DFT results

TmNiSb(110) [F-43m] covered by Zr3GeO8(101) [I-42m] was studied in r2SCAN+rVV10, where its work of separation W_sep equals 1.90 J m-2 and its closest atomic contact across the interface equals 2.08 angstrom.
Sn5Ru3Sm2 [#217] was studied in r²SCAN, where its mean atoms-in-molecules (AIM) charge on Sm equals 1.46 e, its mean atoms-in-molecules (AIM) charge on Ru equals -0.91 e and its mean atoms-in-molecules (AIM) charge on Sn equals -0.04 e.
the (100) RuGdSi surface [#129] (4.2 Å film) was studied in r2SCAN+SOC, where its average DOS within approximately ±0.2 eV of the Fermi level equals 0.911 states/eV per atom, its maximum atom-resolved spin moment equals 6.874 μ_B and its maximum absolute local orbital moment equals 0.006 μ_B.
Within r²SCAN, potassium lutetium double tungstate (KLuW2O8) [#15] is found to have a Fröhlich α (electrons) of 5.14, an electron polaron binding energy of 346 meV and a mean longitudinal optical phonon energy of 63 meV.